First-principles data

Formula; Symmetry; Method; Remark; Magnetic moment [μB per formula unit]
Ni-Cu-Zn-Al compound NiCuZnAl; #216; DFT-r2SCAN; -; 0.00
ZnO; F-43m; r²SCAN+rVV10; -; 0.00
titanium niobium carbide (Ti2NbC2); #15; DFT-PBEsol; -; 0.00
sodium ruthenium niobium oxide (Na2RuNbO6); #12; r²SCAN+rVV10; -; 0.00
Pd2HfIn; Fm-3m; LAK; -; 0.00
Al2SiS; I-42d; r²SCAN+rVV10; -; 0.00
Mn-Fe-Co compound Mn3Fe4Co; #12; DFT-PBEsol; another spin order may be lower; 13.43
U-Pd-Ga compound UPd2Ga; #62; DFT-r2SCAN; -; 0.00
gold aluminum tungsten oxide (AuAlWO6); #14; DFT-r2SCAN; -; 0.00
nickel platinum telluride (Ni7Pt4Te); #139; DFT-r2SCAN; the magnetic order is undecided; 6.64
yttrium iridium tantalum oxide (Y4Ir3TaO14); #166; DFT-r2SCAN; -; 0.00
GePo; #198; r²SCAN+rVV10; -; 0.00
LiMgPO4; Pnma; DFT-r2SCAN; -; 0.00
Sr7LaBi6Br2; Fm-3m; r²SCAN+rVV10; -; 0.00
Ta(SeO3)F3; #148; r²SCAN+rVV10; -; 0.00
strontium tin selenide (SrSn3Se4); #6; r²SCAN+rVV10; -; 0.00
calcium magnesium phosphide (Ca2MgP2); #36; DFT-r2SCAN; -; 0.00
rubidium titanium oxide (RbTiO2); #166; DFT (LDA); -; 0.00
lanthanum manganese cobalt phosphide (LaMnCoP2); #119; DFT-r2SCAN; -; 0.00
ScAsS4; #2; r²SCAN+rVV10; -; 0.00
NaLaTiO4; Ama2; DFT-r2SCAN; -; 0.00
Sm2PdP2; P63/mmc; DFT-r2SCAN; 4f moments left out; 0.00
lithium calcium aluminum nitride (LiCaAlN2); #14; r²SCAN+rVV10; -; 0.00
sodium thallium nickel fluoride (NaTlNiF6); #163; r²SCAN+U; the magnetic order is undecided; 2.00
Fe-Ni compound Fe7Ni; #65; DFT-PBEsol; another spin order may be lower; 17.37
thorium osmium silicide (Th3Os4Si4); #71; DFT-r2SCAN; -; 0.00
triiron silicide; #221; DFT-r2SCAN; -; 7.52
Cu4NbS4Cl; #4; r²SCAN+rVV10; -; 0.00
palladium iridium oxide (PdIrO4); #10; DFT-r2SCAN; -; 0.00
magnesium mercury telluride (Mg3HgTe4); #215; HSEsol; -; 0.00
Li-Ni-Sn compound LiNi2Sn2; #187; DFT-PBEsol; -; 0.00
Nb-Co-Ag compound NbCo4Ag5; #123; DFT-r2SCAN; another spin order may be lower; 7.39